First-principles data

| Crystal | Symmetry | Functional | Upper limit of the energy product [kJ/m³] | Spin-only saturation magnetization μ₀M_s [T] |
|---|---|---|---|---|
| MnIrP | Pnma | r2SCAN + spin-orbit coupling | 200 | 1.00 |